Computed values

- GaMg2SbN4 (Pmn21), Ga monovacancy (VGa): r2SCAN with HSE06 band edges (remark: further charges may be stable) E(+1/-1) - E_VBM 1.87 eV, E_CBM - E(+1/-1) 0.77 eV
- stannite SnCdCu2Te4, Sn antisite on the Cu site (SnCu): r2SCAN+rVV10 with HSE06 band edges (remark: further charges may be stable) E(+2/+1) - E_VBM 0.03 eV, E_CBM - E(+2/+1) 0.67 eV, E(+1/0) - E_VBM 0.69 eV, E_CBM - E(+1/0) 0.02 eV
- Hf3O3N2 (Cm), C incorporated on the N sublattice (CN), 2a (0.56, 0, 0.36): r2SCAN with HSE06 band edges (remark: further charges may be stable) E(+3/0) - E_VBM 1.38 eV, E_CBM - E(+3/0) 3.17 eV, E(0/-1) - E_VBM 1.52 eV, E_CBM - E(0/-1) 3.03 eV
- K2Zn(H2P2O7)2·2H2O (P-1), Zn on the K site: r2SCAN with HSE06 band edges E(+1/0) - E_VBM 4.24 eV, E_CBM - E(+1/0) 2.89 eV, E(0/-1) - E_VBM 4.79 eV, E_CBM - E(0/-1) 2.34 eV